{"compound": "rhombohedral Au1 C2 N2 Rb1", "space_group": "#148", "method": "GGA-PBE", "cell volume (hexagonal axes, Z = 9) [Å³]": 1473, "volume per atom [Å³]": 27.27}
{"compound": "MnNi12Ge2Si10", "space_group": "Pmmm", "method": "r²SCAN", "cell volume (25 atoms) [Å³]": 307.0}
{"compound": "orthorhombic GdMnO3 (gadolinium manganite)", "space_group": "#62", "method": "revPBE+D3", "cell volume (20 atoms) [Å³]": 228.8}
{"compound": "tetragonal LaOCl (lanthanum oxide chloride)", "space_group": "#129", "method": "PBE+D3", "cell volume [Å³]": 117.1, "number of atoms in the cell": 6, "volume per atom [Å³]": 19.52}
{"compound": "tetragonal Cr1 Ta1 Ti2", "space_group": "#123", "method": "GGA-PBEsol", "cell volume (4 atoms) [Å³]": 60.89}
{"compound": "orthorhombic Ga1 Gd4 S9 Sb1", "space_group": "#41", "method": "HSE", "cell volume (Z = 8) [Å³]": 2707}
{"compound": "monoclinic Ga8 Ni3 Y3", "space_group": "#12", "method": "r²SCAN", "cell volume [Å³]": 472.6, "number of atoms in the cell": 28, "volume per atom [Å³]": 16.88}
{"compound": "trigonal Cu2 Rh1", "space_group": "#164", "method": "HSE", "cell volume [Å³]": 37.92, "number of formula units Z": 1, "volume per atom [Å³]": 12.64}
{"compound": "orthorhombic Co5 Ni3", "space_group": "#65", "method": "r²SCAN", "cell volume (Z = 2) [Å³]": 170.4}
{"compound": "hexagonal C1 In1 Mo2", "space_group": "#187", "method": "BLYP", "cell volume (Z = 1) [Å³]": 61.26}
{"compound": "LiSmTe2", "space_group": "R-3m", "method": "r²SCAN", "cell volume (hexagonal axes) [Å³]": 364.6, "number of atoms in the cell": 12}
{"compound": "Zr3NbZn2", "space_group": "P4/mmm", "method": "MACE-MPA-0 (machine-learned potential)", "cell volume [Å³]": 116.8, "number of atoms in the cell": 6}
{"compound": "hexagonal Ir2 Ta1", "space_group": "#181", "method": "r²SCAN", "cell volume (Z = 3) [Å³]": 141.0}
{"compound": "TaGe", "space_group": "P-6m2", "method": "vdW-DF3-opt2", "cell volume [Å³]": 33.45, "number of atoms in the cell": 2, "volume per atom [Å³]": 16.73}
{"compound": "TiFeB2", "space_group": "Amm2", "method": "MS-B86bl", "cell volume [Å³]": 74.42, "number of formula units Z": 2}
{"compound": "hexagonal Ag1 Al1 Y1", "space_group": "#189", "method": "HSE", "cell volume (Z = 3) [Å³]": 192.9}
{"compound": "cubic O6 Pu1 Rb2 Sc1", "space_group": "#225", "method": "r²SCAN", "cell volume (40 atoms) [Å³]": 578.0}
{"compound": "Sr2Sn", "space_group": "Fm-3m", "method": "r²SCAN+rVV10", "cell volume [Å³]": 506.4, "number of atoms in the cell": 12}
{"compound": "trigonal Nb2C (niobium subcarbide)", "space_group": "#164", "method": "r²SCAN+SOC", "cell volume [Å³]": 42.37, "number of atoms in the cell": 3, "volume per atom [Å³]": 14.12}
{"compound": "tetragonal Hg2 Se2 Sn1 Te1", "space_group": "#139", "method": "PET-OMat-S (machine-learned potential)", "cell volume [Å³]": 329.7, "number of atoms in the cell": 12, "volume per atom [Å³]": 27.48}
{"compound": "Li2AuGa", "space_group": "F-43m", "method": "GGA-PBE", "cell volume [Å³]": 242.1, "number of formula units Z": 4}
{"compound": "monoclinic ZnCN2 (zinc carbodiimide)", "space_group": "#12", "method": "GGA-PBEsol", "cell volume (Z = 2) [Å³]": 83.86}
{"compound": "tetragonal Cs1 F2 Tl1", "space_group": "#123", "method": "DFT-LDA", "cell volume (4 atoms) [Å³]": 88.32}
{"compound": "LaCd2", "space_group": "P6/mmm", "method": "r²SCAN", "cell volume [Å³]": 80.41, "number of atoms in the cell": 3, "volume per atom [Å³]": 26.80}